First-principles data

Holes in SrCaAs2 (space group P-62m) was studied in r²SCAN+SOC (remark: The undoped crystal's own electrons and holes change the coefficient by 10 μV/K or more up to 10¹⁸ per cm³ at 300 K, up to 10¹⁹ at 600 K and up to 10²⁰ at 900 K, and the second set's often at heavier doping and lower temperature too. Those values, of which some even have their sign reversed, hang on the gap, and on giving electrons and holes the same relaxation time. r2SCAN usually makes a gap too narrow. HSE06 gives these bands a gap of 0.57 eV), where its Seebeck coefficient at 900 K (doping 1e+18 per cm³) equals -179 μV/K, its Seebeck coefficient at 900 K (doping 1e+19 per cm³) equals -136 μV/K, its Seebeck coefficient at 900 K (doping 1e+20 per cm³) equals 136 μV/K and its Seebeck coefficient at 900 K (doping 1e+21 per cm³) equals 80 μV/K.
Electrons in TbOCl (space group P4/nmm) was studied in r²SCAN+SOC, where its Seebeck coefficient at 900 K (doping 1e+18 per cm³) equals -627 μV/K, its Seebeck coefficient at 900 K (doping 1e+19 per cm³) equals -431 μV/K, its Seebeck coefficient at 900 K (doping 1e+20 per cm³) equals -261 μV/K and its Seebeck coefficient at 900 K (doping 1e+21 per cm³) equals -178 μV/K.
Within HSE06+SOC, electrons in the conduction band of AlCa2InS5 (space group Cmc21) is found to have a Seebeck coefficient at 900 K (doping 1e+18 per cm³) of -690 μV/K, a Seebeck coefficient at 900 K (doping 1e+19 per cm³) of -492 μV/K, a Seebeck coefficient at 900 K (doping 1e+20 per cm³) of -295 μV/K and a Seebeck coefficient at 900 K (doping 1e+21 per cm³) of -116 μV/K.
Within r²SCAN+SOC, p-type transport in AuGeNd (space group P63mc) (remark: The undoped crystal's own electrons and holes change the coefficient by 10 μV/K or more up to 10²⁰ per cm³ at 300 K, up to 10²¹ at 600 K and up to 10²¹ at 900 K, and the second set's often at heavier doping and lower temperature too. Those values, of which some even have their sign reversed, hang on the overlap, and on giving electrons and holes the same relaxation time. r2SCAN can close a real gap) is found to have a Seebeck coefficient at 900 K (doping 1e+18 per cm³) of -14 μV/K, a Seebeck coefficient at 900 K (doping 1e+19 per cm³) of -13 μV/K, a Seebeck coefficient at 900 K (doping 1e+20 per cm³) of -12 μV/K and a Seebeck coefficient at 900 K (doping 1e+21 per cm³) of 8 μV/K.